First-principles data

Ba₂ScGaO₄F₂ (space group I4/mmm) was studied in CHGNet 0.3.0 (machine-learned potential), where its unit-cell volume equals 283.9 Å³ and its number of atoms in the cell equals 20. Within PBEsol, ZrSi₅Ge₆ (space group C2) is found to have a unit cell volume of 540.2 Å³ and a number of formula units Z of 2. Within PBE0, rock-salt SrTe (space group Fm-3m) is found to have a unit-cell volume (Z = 4) of 300.4 Å³ and a volume per atom of 37.55 Å³. CeMnGe (space group P4/nmm) was studied in r²SCAN, where its unit cell volume equals 131.6 Å³ and its number of formula units Z equals 2. Within r²SCAN, LuCo₄Ge₂ (space group P4₂/mnm) is found to have a unit cell volume of 192.8 Å³, a number of atoms in the cell of 14 and a volume per atom of 13.77 Å³. Within GFN1-xTB (tight binding), Ge₃Si₅ (space group Pmm2) is found to have a conventional cell volume of 182.7 Å³ and a number of formula units Z of 1. Within HSE06, LaAsO₃ (space group R3m) is found to have a volume of the conventional unit cell (hexagonal axes) of 306.6 Å³ and a number of formula units Z of 3. Within PET-MAD-S 1.6 (machine-learned potential), ThSc (space group P4/mmm) is found to have a cell volume of 57.29 Å³ and a number of formula units Z of 1. MgPtCu₂ (space group P4/mmm) was studied in LDA, where its unit cell volume equals 51.65 Å³ and its number of formula units Z equals 1. Mg2STe (space group P3m1) was studied in LDA, where its unit cell volume (8 atoms) equals 213.3 Å³. RhBi₃ (space group Im3̄) was studied in r²SCAN, where its unit cell volume (Z = 8) equals 913.3 Å³ and its volume per atom equals 28.54 Å³. Within PET-MAD-S 1.6+D3(BJ) (machine-learned potential), TeSe₂ (space group C2) (remark: doubtful: it relaxed to a cell whose proportions differ from the given one's by over 8%) is found to have a unit-cell volume (Z = 2) of 173.0 Å³. Within r²SCAN, InGa₅N₆ (space group C2) is found to have a cell volume (24 atoms) of 289.5 Å³. RuCo₂Ga₄ (space group I4/mmm) was studied in PBEsol, where its unit cell volume equals 191.3 Å³, its number of formula units Z equals 2 and its volume per atom equals 13.67 Å³. CsRbH₂Br₃Cl (space group C2) was studied in r²SCAN, where its cell volume V (16 atoms) equals 512.9 Å³. KGaGe (space group P6₃/mmc) was studied in r2SCAN+D3(BJ), where its unit cell volume equals 164.0 Å³ and its number of formula units Z equals 2. Within r²SCAN, Mg₃MnTe₄ (space group I4̄2m) is found to have a volume of the unit cell (16 atoms) of 532.8 Å³. ZnGaON (space group P3m1) was studied in r²SCAN, where its volume of the conventional unit cell (4 atoms) equals 46.44 Å³ and its volume per atom equals 11.61 Å³. Within HSE06, Ba₂Mg₂Al (space group C2/m) is found to have a volume of the unit cell (10 atoms) of 356.9 Å³. Within PBE, HoFeCo₃B (space group P6/mmm) is found to have a volume of the unit cell of 148.7 Å³, a number of atoms in the cell of 12 and a volume per atom of 12.39 Å³. Mg₂Hg₂STe₃ (space group Pm) was studied in PET-OMat-S (machine-learned potential), where its cell volume V equals 524.8 Å³ and its number of formula units Z equals 2. Bi₃Co₂NbO₉ (space group Pc) was studied in r2SCAN+U, where its volume of the unit cell (60 atoms) equals 777.0 Å³. copper cadmium tin selenide (space group Aem2) was studied in r²SCAN, where its volume of the unit cell equals 793.6 Å³ and its number of formula units Z equals 4. Within r2SCAN+U, RbPu(AsO4)2 (space group C2/m) is found to have a volume of the conventional unit cell of 435.6 Å³, a number of formula units Z of 2 and a volume per atom of 18.15 Å³. Within BEEF-vdW, LaRh3In4 (space group Im-3m) is found to have a unit cell volume of 338.8 Å³, a number of formula units Z of 2 and a volume per atom of 21.17 Å³. Ta₂Nb₉ (space group C2/m) was studied in PBEsol, where its cell volume V (22 atoms) equals 386.0 Å³ and its volume per atom equals 17.54 Å³. TiMoSi₄ (space group Amm2) was studied in PET-OMAD-S (machine-learned potential), where its unit-cell volume equals 165.4 Å³ and its number of atoms in the cell equals 12. cinnabar (mercuric sulfide) was studied in vdW-DF3-opt1, where its cell volume V (6 atoms) equals 141.9 Å³. Within SevenNet-0 (machine-learned potential), PdNi6Ag3Sn2 (space group P-3m1) is found to have a volume of the conventional unit cell (Z = 1) of 172.1 Å³. Within r2SCAN+rVV10, SrSiAs2 (space group C2/c) is found to have a unit cell volume of 1613 Å³ and a number of atoms in the cell of 64. Ca₂Zn₄AlGe₃ (space group P4̄m2) was studied in r²SCAN, where its unit cell volume (10 atoms) equals 188.9 Å³. AlMo₅ (space group Cmmm) was studied in optPBE-vdW, where its unit-cell volume (Z = 2) equals 189.1 Å³ and its volume per atom equals 15.76 Å³.